With r2SCAN, quasi-harmonic to first order, we obtain for Nb2GaC MAX phase (space group P6_3/mmc) a r2SCAN-calculated average linear thermal expansivity at T = 300 K of 6.9 ppm/K, a r²SCAN mean coefficient of linear thermal expansion (CLTE) between 300 and 1000 K of 7.73 ppm/K, a thermodynamic Gruneisen parameter γ_th at T = 300 K from the r2SCAN meta-GGA of 1.58 and a (∂P/∂T)_V at 300 K (r2SCAN) of 3.80 MPa/K.
With r2SCAN+rVV10, quasi-harmonic to first order, we obtain for tetragonal Ag2CdGeTe4 (space group I-4) a r2SCAN-calculated average linear thermal expansivity at T = 300 K of 5.4 ppm/K, a r²SCAN mean coefficient of linear thermal expansion (CLTE) between 300 and 1000 K of 5.7 ppm/K, a thermodynamic Gruneisen parameter γ_th at T = 300 K from the r2SCAN meta-GGA of 0.58 and a (∂P/∂T)_V at 300 K (r2SCAN) of 0.73 MPa/K.
Calculations on GdNiC2 (space group Amm2) with r2SCAN, quasi-harmonic to first order yield a r2SCAN-calculated average linear thermal expansivity at T = 300 K of 7.8 ppm/K, a r²SCAN mean coefficient of linear thermal expansion (CLTE) between 300 and 1000 K of 8.9 ppm/K, a thermodynamic Gruneisen parameter γ_th at T = 300 K from the r2SCAN meta-GGA of 1.36 and a (∂P/∂T)_V at 300 K (r2SCAN) of 3.48 MPa/K.